Simulation summary

## Gd2Mo2C2N in C2/m, No. 12
r²SCAN results
cell volume V: 206.5 Å³
number of formula units Z: 2

## B13C2 in R-3m, No. 166
SCAN+rVV10 results
cell volume (hexagonal axes, Z = 3): 331.4 Å³

## TaNbO4 (tantalum niobium oxide) in Cmmm, No. 65
SevenNet-l3i5 (machine-learned potential) results
unit cell volume: 146.2 Å³
number of formula units Z: 2
volume per atom: 12.18 Å³

## KLaHf2O6 (potassium lanthanum hafnium oxide) in Amm2, No. 38
rVV10+U results
unit-cell volume: 286.0 Å³
number of atoms in the cell: 20

## Co5Ti7N6 in P4/mmm
r²SCAN results
cell volume (Z = 1): 186.5 Å³
volume per atom: 10.36 Å³

## MgGe2 (magnesium germanide) in R-3m, No. 166
r²SCAN results
cell volume (hexagonal axes): 186.6 Å³
number of formula units Z: 3

## PbMgSnS3 in Imm2
r²SCAN results
conventional cell volume (Z = 2): 279.1 Å³

## Sc2Ge2O7 in I-42d
r²SCAN results
cell volume: 445.3 Å³
number of atoms in the cell: 44

## TlMn4Ni3O12 (thallium manganese nickel oxide) in Im-3, No. 204
PBE+U results
unit cell volume: 407.6 Å³
number of formula units Z: 2

## Hf2CoN (hafnium cobalt nitride) in Cmcm, No. 63
GGA-PBEsol results
cell volume (16 atoms): 216.6 Å³

## cubic SrTiO3
r²SCAN results
unit cell volume (Z = 1): 59.93 Å³

## intermetallic Y2Pd2Cu3 in C2/m, No. 12
GGA-PBEsol results
cell volume V: 238.9 Å³
number of formula units Z: 2
volume per atom: 17.07 Å³